According to r²SCAN + spin-orbit coupling, tetragonal calcium hexafluoroarsenate (Ca(AsF₆)₂) (P-4m2, no. 115) has a r2SCAN gap with SOC of 6.39 eV. According to r²SCAN + spin-orbit coupling, monoclinic C₈H₅LiO₄ (P2₁/c, no. 14) has a r2SCAN gap with SOC of 3.50 eV. At the r²SCAN + spin-orbit coupling level, triclinic CdC₁₂N₂H₁₀Br₂ (P-1, no. 2) shows a r2SCAN gap with SOC of 2.46 eV. At the r²SCAN + spin-orbit coupling level, Rb3K3ZnF8 (R-3m) shows a r2SCAN gap with SOC of 5.01 eV. According to r²SCAN + spin-orbit coupling, LiScSi₂O₆ pyroxene (C2/c, no. 15) has a r2SCAN gap with SOC of 5.64 eV. According to r²SCAN + spin-orbit coupling, C12H8Br2O4S2 (C2/c) has a r2SCAN gap with SOC of 2.13 eV. According to r²SCAN + spin-orbit coupling, triclinic Y₄Al₄O₁₁ (P1, no. 1) has a r2SCAN gap with SOC of 2.20 eV. According to r²SCAN + spin-orbit coupling, CaZr4(PO4)6 (R-3) has a r2SCAN gap with SOC of 4.98 eV. At the r²SCAN + spin-orbit coupling level, orthorhombic LiTiON (Pmmn, no. 59) shows a r2SCAN gap with SOC of 1.41 eV. According to r²SCAN + spin-orbit coupling, CsRb2CdBr5 (I4/mcm) has a r2SCAN gap with SOC of 3.43 eV. According to r²SCAN + spin-orbit coupling, tetragonal SrPdTe (I4₁md, no. 109) has a r2SCAN gap with SOC of 0.21 eV. At the r²SCAN + spin-orbit coupling level, monoclinic KBi(NO₃)Cl₃ (P2₁/c, no. 14) shows a r2SCAN gap with SOC of 3.28 eV. According to r²SCAN + spin-orbit coupling, KYCdSe3 (Cmcm) has a r2SCAN gap with SOC of 2.47 eV. According to r²SCAN + spin-orbit coupling, monoclinic Rb₂AgBiF₆ (P2₁/c, no. 14) has a r2SCAN gap with SOC of 2.80 eV. At the r²SCAN + spin-orbit coupling level, monoclinic Zn₂Ge₃O₈ (C2/m, no. 12) shows a r2SCAN gap with SOC of 2.91 eV. According to r²SCAN + spin-orbit coupling, monoclinic CsBaPO₄ (P2₁/m, no. 11) has a r2SCAN gap with SOC of 5.25 eV.